DFT results

[r2SCAN+D4] hexagonal ditungsten trinitride: theoretical band gap of the free-standing monolayer = 0.00 eV